Computed values

formula	symmetry	method	elastic constant C11 [GPa]	elastic constant C12 [GPa]	elastic constant C13 [GPa]	elastic constant C22 [GPa]	elastic constant C23 [GPa]	elastic constant C33 [GPa]
Pd3AgSb	P21/m	r²SCAN	134	123	117	217	111	211
Cr4AlB6	#65	r²SCAN	561	105	85.8	523	93.7	433